Simulation summary

## Y₅Rh₂In₄ [Pbam, orthorhombic]
r2SCAN results
unscreened plasma frequency: 2.82 eV
square root of the mean-square Fermi velocity: 3.61 ×10⁵ m/s
interconnect figure of merit ρλ: 25.1 ×10⁻¹⁶ Ω m²
lowest free-carrier plasma energy: 1.91 eV
largest principal value of ωp: 3.98 eV
ρλ along the most favorable axis: 15.0 ×10⁻¹⁶ Ω m²

## a-Al₅₀N₅₀ (at.%), vanadium substitutional on aluminum, mean across sites
r2SCAN results
remark: the same calculation in HSE06 failed its lab check in oxides; a learned potential made the glass
(+2/+1) thermodynamic transition level above the valence band edge: 0.25 eV
(+1/0) thermodynamic transition level above the valence band edge: 1.13 eV
acceptor ionization energy (0/-1): 2.74 eV

## ZrTiRh [Imma, orthorhombic]
r2SCAN results
interband imaginary permittivity ε″ at 0.5 eV: 44
interband imaginary permittivity ε″ at 0.75 eV: 52
interband imaginary permittivity ε″ at 1 eV: 45
interband imaginary permittivity ε″ at 1.25 eV: 40
interband imaginary permittivity ε″ at 1.5 eV: 35
interband imaginary permittivity ε″ at 2 eV: 26

## PbClI [P3m1, trigonal], isolated sheet, 2-layer
r2SCAN+rVV10 results
energy of cleavage: 0.2 J m⁻²

## BaTi₂O₅ [Pnma, orthorhombic], missing oxygen atom, crystallographic site 4c, frac. coords. [0.27, 0.25, 0.72]
HSE06 results
remark: further charges may be stable
(+2/+1) thermodynamic transition level above the valence band edge: 3.75 eV
(+2/+1) thermodynamic transition level below the conduction band edge: 0.78 eV

## HfAu₈ [I4/mmm, tetragonal]
r2SCAN results
number of electrons in occupied 5d states per Hf atom: 3.0
centroid of the occupied Hf 5d PDOS (EF = 0): -3.78 eV
number of electrons in occupied 5d states per Au atom: 9.7
centroid of the occupied Au 5d PDOS (EF = 0): -4.66 eV

## Fe₂Sc₃B₂N₃ [I4/mmm, tetragonal]
r2SCAN results
number of electrons in occupied 2p states per N atom: 4.2
centroid of the occupied N 2p PDOS (EF = 0): -4.43 eV

## CuAgSi₄P₆ [Cm, monoclinic]
vdW-DF-cx results
remark: doubtful: it includes the strain energy of another functional's geometry
ΔHf: -0.1 eV per atom

## SrHfO₃(001)/AlInP₂(100) [zincblende (110)] interface
r2SCAN+rVV10 results
work of separation per unit area: 1.90 J m⁻²
shortest film–substrate distance: 1.78 Å
interface dipole barrier: -1.78 eV

## Co2FeSnO6 [R3]
r2SCAN results
avg. spin mag. moment per Fe (own + induced): 4.88 μB

## Ba₂CoPtN [P4/mmm, tetragonal]
r2SCAN results
nearest-neighbour Co–N distance: 1.78 Å
nearest-neighbour Ba–N distance: 2.84 Å
nearest-neighbour Ba–Pt distance: 3.35 Å

## Y₄Pd₂ZnGa [R3̄m, rhombohedral]
PBEsol+DMFT results
largest long-lived d-shell local moment in the paramagnetic state: 0.022 μB
largest instantaneous d-shell magnetic moment: 0.755 μB
ratio of the quasiparticle effective mass to the band mass: 1.006

## KYW₂O₈ [C2/c, monoclinic], free holes
r2SCAN + spin-orbit coupling results
remark: The holes are so heavy that they may hop rather than move in bands, which the calculation assumes
S at carrier concentration 1e+18 cm⁻³ and T = 600 K: 804 μV/K
S at carrier concentration 1e+19 cm⁻³ and T = 600 K: 606 μV/K
S at carrier concentration 1e+20 cm⁻³ and T = 600 K: 407 μV/K
S at carrier concentration 1e+21 cm⁻³ and T = 600 K: 210 μV/K

## GaBNP [P3m1, trigonal]
PBEsol results
lowest q = 0 optical phonon frequency ν_opt (minus sign if imaginary): 155.7 cm⁻¹
isotropic average of the lattice thermal conductivity tensor at 300 K: 137.2 W/mK
lattice contribution to the thermal conductivity normal to the c axis at 300 K: 159.7 W/mK
lattice contribution to the c-axis thermal conductivity at 300 K: 92.19 W/mK
κl,avg (300 K, no isotope scattering): 146.0 W/mK

## C₂₄H₁₂B₂N₄S₄ [P1̄, triclinic]
r2SCAN+rVV10 shifted to the HSE06 gap results
direct absorption edge (α = 10 μm⁻¹): 1.59 eV

## Sr₂AcUS₆ [P2₁/c, monoclinic]
r2SCAN+rVV10 results
E above hull: 59 meV atom⁻¹
cohesive energy per atom: 5.37 eV per atom
volumetric mass density: 4.99 g/cm^3
formation energy E_f calculated with spin–orbit coupling (SOC): -2.164 eV per atom

## NiCu5In2 [P4/mmm]
r2SCAN results
reflectivity at 450 nm: 55 %
reflectivity at 550 nm: 58 %
reflectivity at 633 nm: 72 %
reflectivity at 650 nm: 73 %

## K₂Ni₃Se₄ [Fddd, orthorhombic]
r2SCAN results
E above hull: 0.0 meV atom⁻¹
cohesive energy per atom: 3.61 eV per atom
volumetric mass density: 4.51 g/cm^3

## beta-BeO
r2SCAN results
calculated band gap Eg: 8.1 eV
experimental value: BeO (adamantine): band gap = 10.5 eV (300 K)

## TiW [P2₁/m, monoclinic]
r2SCAN results
interband imaginary permittivity ε″ at 0.5 eV: 127
interband imaginary permittivity ε″ at 0.75 eV: 75
interband imaginary permittivity ε″ at 1 eV: 42
interband imaginary permittivity ε″ at 1.25 eV: 27
interband imaginary permittivity ε″ at 1.5 eV: 21
interband imaginary permittivity ε″ at 2 eV: 18

## Sr₃AlAs₃ [Cmce, orthorhombic], lithium substitutional on strontium, crystallographic site 8f, atomic coordinates (0, 0.17, 0.15)
r2SCAN+rVV10 with HSE06 band edges results
remark: further charges may be stable
emission FWHM at 300 K for electron capture in charge state 0: 0.28 eV

## Pt [R3̄m, rhombohedral], biaxial ε∥ = +2%, (0001) plane
WC results
remark: doubtful
total energy per atom referenced to zero strain: 13.77 meV atom⁻¹

## NaLiS [P4/nmm, tetragonal], conduction electrons
r2SCAN + spin-orbit coupling results
highest power factor normalised by the relaxation time at 300 K: 2.4 ×10¹⁰ W/(m K² s)
highest power factor normalised by the relaxation time at 600 K: 6.9 ×10¹⁰ W/(m K² s)
highest power factor normalised by the relaxation time at 900 K: 20 ×10¹⁰ W/(m K² s)

## Co₂Pt₂Cu₃ [R3m, rhombohedral]
MACE-MPA-0 (machine-learned potential) results
modulus of rigidity (Hill average): 69.60 GPa
aggregate Young's modulus Y (VRH): 184.7 GPa
C11: 317.5 GPa
C12: 142.3 GPa
C13: 101.2 GPa
C33: 284.0 GPa

## Sc₃Ir₂Ga₃ [P6̄2m, hexagonal]
r2SCAN results
scandium 3d density of states at the Fermi energy per eV per scandium atom: 0.43
iridium 5d density of states at the Fermi energy per eV per iridium atom: 0.37
gallium 4s density of states at the Fermi energy per eV per gallium atom: 0.027
gallium 4p density of states at the Fermi energy per eV per gallium atom: 0.46

## (010) SrZrSe₃ surface [Pnma, orthorhombic], 7.9 Å slab
LDA results
surface ionization potential (IP): 5.6 eV

## BaAu₂(SO₄)₄ [C2/m, monoclinic]
r2SCAN results
C44: 22.3 GPa
C55: 15.9 GPa
C66: 9.8 GPa
C15: 9.1 GPa
C25: 11.8 GPa
C35: 13.2 GPa

## (110) ScFe₂Si₂ surface [Pbcm, orthorhombic], outermost layer Si, subsurface Fe, from the bulk band edges
HSE06 results
surface ionization potential (IP): 3.6 eV

## LaAu2 [P6/mmm]
r2SCAN results
lanthanum 5d density of states at the Fermi energy per eV per lanthanum atom: 1.20
lanthanum 4f density of states at the Fermi energy per eV per lanthanum atom: 0.16
gold 5d density of states at the Fermi energy per eV per gold atom: 0.057

## LaY₃Mg₆ [P2₁/m, monoclinic]
r2SCAN results
lanthanum 5d density of states at the Fermi energy per eV per lanthanum atom: 1.47
lanthanum 4f density of states at the Fermi energy per eV per lanthanum atom: 0.13
yttrium 4d density of states at the Fermi energy per eV per yttrium atom: 1.31

## L10 NiFe, vanadium substitutional on nickel, V doping level: 12.5%
r2SCAN results
remark: doubtful
lattice parameter a: 2.530 Å
unit-cell edge length c: 3.542 Å
average bond length at the dopant site (12 nearest neighbors): 2.550 Å
atomic volume change ΔΩ/Ω0: 1.646 %

## Cd₃Se₂S [Cc, monoclinic], missing sulfur atom
r2SCAN+rVV10 with HSE06 band edges results
remark: further charges may be stable
(+2/0) thermodynamic transition level above the valence band edge: 0.92 eV
(+2/0) thermodynamic transition level below the conduction band edge: 0.77 eV